DFT results

Within DFT (r2SCAN), niobium monoboride (NbB) (P63/mmc) is found to have a volume of the conventional unit cell (4 atoms) of 49.00 Å³ and a volume per atom of 12.25 Å³. Sc2InN3 (P63/mcm) was studied in DFT (r2SCAN), where its unit cell volume equals 145.1 Å³, its number of formula units Z equals 2 and its volume per atom equals 12.09 Å³. AgCsCl2 (P4/nmm) was studied in DFT (r2SCAN), where its unit cell volume equals 253.2 Å³ and its number of formula units Z equals 2. Mo4Ti3C7 (P3m1) was studied in DFT (r2SCAN), where its unit-cell volume equals 143.6 Å³ and its number of formula units Z equals 1. Sn3RuTc2Pa3 (P-62m) was studied in DFT (r2SCAN), where its volume of the conventional unit cell equals 189.3 Å³ and its number of formula units Z equals 1. Co2Cu3Sr2N3 (P42/mmc) was studied in DFT (r2SCAN), where its unit cell volume equals 298.2 Å³ and its number of atoms in the cell equals 20. Within r²SCAN+rVV10, AlZn2LiSe4 (I-42m) is found to have a unit cell volume (Z = 2) of 360.3 Å³. beta-iron(III) molybdate was studied in r²SCAN+U+rVV10, where its unit cell volume equals 1093 Å³ and its number of atoms in the cell equals 68. HgPb2H6 (I4/mmm) was studied in DFT (r2SCAN), where its unit cell volume equals 226.0 Å³ and its number of atoms in the cell equals 18. Within DFT (r2SCAN), Co6MoNb (P-6m2) is found to have a unit cell volume (8 atoms) of 91.24 Å³. Within r²SCAN-L, ZnAg4Sc5 (P4/mmm) is found to have a conventional cell volume of 197.5 Å³, a number of formula units Z of 1 and a volume per atom of 19.75 Å³. PtNi3Ge4 (Pm) was studied in SevenNet-l3i5 (machine-learned potential), where its volume of the conventional unit cell equals 115.7 Å³, its number of atoms in the cell equals 8 and its volume per atom equals 14.46 Å³.